Task: estimate the GGA-PBEsol result for NbAg2CuS3Te [Cm] (ordered Cm structure with 50% unlike-atom pairs).
Answer: energy relative to the Cm ordering with 67% unlike pairs 11.75 meV atom⁻¹